Within r2SCAN+rVV10, amorphous silicon zirconium barium oxynitride (Si0.66Zr0.22Ba0.12O0.481N0.933) (remark: a learned potential made the glass) is found to have a 300 K min. thermal conductivity (Cahill-Pohl) of 1.2 W/m-K, a high-temperature limit of the Cahill-Pohl minimum thermal conductivity of 1.4 W/m-K, a longitudinal sound velocity of 6.62 km/s and a transverse elastic wave velocity of 3.66 km/s.
Within r2SCAN+rVV10 with HSE06 band edges, the Ta3N5(110) [Cmcm]/CaTiO3(010) [Pnma] heterointerface is found to have a barrier height for holes going from Ta3N5 to CaTiO3 of 1.84 eV and a barrier height for electrons going from CaTiO3 to Ta3N5 of 0.15 eV.
Within PBEsol, ordered Ta0.5Nb0.5W2 (P-3m1, No. 164) is found to have a lowest zone-center optical phonon frequency (negative if imaginary) of 147.1 cm-1, a ρ_ph(300 K) in the ab plane of 3.730 μΩ cm, a phonon contribution to the c-axis resistivity at 300 K of 3.912 μΩ cm, a λ_e-ph of 0.195 and a mean free path l_e of conduction electrons at 300 K of 23.45 nm.
Within r2SCAN, MoMnC (Pna21, No. 33) is found to have a rigidity modulus of 107 GPa and a Young modulus of 269 GPa.